Formula  Space group  System  Method  Remark  Result
Ag1 Hf1 Pt1  P4/nmm  -  r2SCAN meta-GGA  -  asymmetry parameter of the electric field gradient at Hf 0.00; Vzz at the Ag nucleus -4.08 ×10²¹ V/m²; asymmetry parameter of the electric field gradient at Ag 0.00
N2 S1 Te2 Y4  C2/m  electrons  HSE06 with spin–orbit coupling  -  Seebeck coefficient α for a doping density of 1e+18/cm³ at 600 K -630 uV/K; Seebeck coefficient α for a doping density of 1e+19/cm³ at 600 K -432 uV/K; Seebeck coefficient α for a doping density of 1e+20/cm³ at 600 K -236 uV/K; Seebeck coefficient α for a doping density of 1e+21/cm³ at 600 K -58 uV/K
Ag1 F1 O2  C2221  -  rev-vdW-DF2  -  mean atomic volume 13.1 A^3/atom
Li3BS3  Pnma  Cr on Li's site, site 8d at 0.17 0.51 0.6  r2SCAN with HSE06 band edges  further charges may be stable  unpaired electron count at charge +2 3; unpaired electron count at charge +1 4; unpaired electron count at charge 0 5; unpaired electron count at charge -1 4